Q: What does PET-OMat-S (machine-learned potential) give for In$_{5}$AlP$_{4}$As$_{2}$ [P3m1, No. 156] (at the lattice parameters of In$_{5}$AlP$_{4}$Sb$_{2}$)?
A: The lowest optical phonon frequency at Γ (imaginary shown as negative) is 33.50 cm⁻¹.

Q: What does HSE06 hybrid DFT give for Cu$_{2}$Ga$_{3}$ [P$\bar{3}$m1, No. 164] (+0.75% strain applied along the [0001] axis)?
A: The lowest optical phonon frequency at Γ (imaginary shown as negative) is 84.43 cm⁻¹.

Task: estimate the CHGNet 0.3.0+D3(BJ) (machine-learned potential) result for chalcopyrite CuGaSe$_{2}$ [I$\bar{4}$2d, No. 122].
Answer: lowest optical phonon frequency at Γ (imaginary shown as negative) 15.90 cm⁻¹

Q: What does PET-OMat-S (machine-learned potential) give for VRh [P2/m, No. 10] ((001) biaxial strain, ε = -1%)?
A: The lowest optical phonon frequency at Γ (imaginary shown as negative) is 112.5 cm⁻¹.

Q: What does GGA-PBEsol give for Co$_{4}$Ti$_{3}$Fe [Im$\bar{3}$m, No. 229] (at the lattice parameters of Co$_{4}$Mn$_{3}$Fe)?
A: The lowest optical phonon frequency at Γ (imaginary shown as negative) is -32.21 cm⁻¹.

Q: What does rVV10 give for Zr$_{3}$S$_{4}$Te$_{2}$ [P$\bar{3}$m1, No. 164] ((0001) biaxial strain, ε = +0.5%)?
A: The lowest optical phonon frequency at Γ (imaginary shown as negative) is 19.14 cm⁻¹.

Task: estimate the SevenNet-0 (machine-learned potential) result for Sr$_{3}$Ga$_{2}$S$_{6}$ [I4/mmm, No. 139].
Answer: lowest optical phonon frequency at Γ (imaginary shown as negative) 41.67 cm⁻¹

Q: What does HSE06 hybrid DFT give for Nb$_{2}$NiAl$_{3}$ [P6$_{3}$/mmc, No. 194]?
A: The lowest optical phonon frequency at Γ (imaginary shown as negative) is 140.1 cm⁻¹.

Q: What does GGA-PBEsol give for yuanjiangite (AuSn) (-0.5% strain applied along the [0001] axis)?
A: The lowest optical phonon frequency at Γ (imaginary shown as negative) is 52.59 cm⁻¹.

Q: What does GGA-PBEsol give for AlBNP [Pmc2$_{1}$, No. 26] ((100) biaxial strain, ε = +3%)?
A: The lowest optical phonon frequency at Γ (imaginary shown as negative) is 165.2 cm⁻¹, the isotropic average of the lattice thermal conductivity tensor at 300 K is 51.86 W m-1 K-1 and the lattice thermal conductivity (κ$_{xx}$ + κ$_{yy}$ + κ$_{zz}$)/3 at 300 K with one isotope per element is 52.41 W m-1 K-1.

Task: estimate the r2SCAN+D3(BJ) result for C$_{7}$H$_{4}$Cl$_{2}$O [P2$_{1}$, No. 4].
Answer: lowest optical phonon frequency at Γ (imaginary shown as negative) 22.38 cm⁻¹

Q: What does GGA-PBEsol give for InGaO$_{3}$ [R3c, No. 161] ((0001) biaxial strain, ε = +1.5%)?
A: The lowest optical phonon frequency at Γ (imaginary shown as negative) is 130.1 cm⁻¹, the isotropic average of the lattice thermal conductivity tensor at 300 K is 8.198 W m-1 K-1, the phonon thermal conductivity perpendicular to the c-axis at 300 K is 8.117 W m-1 K-1, the κ$_{ph}$ ∥ c at 300 K is 8.359 W m-1 K-1 and the lattice thermal conductivity (κ$_{xx}$ + κ$_{yy}$ + κ$_{zz}$)/3 at 300 K with one isotope per element is 8.216 W m-1 K-1.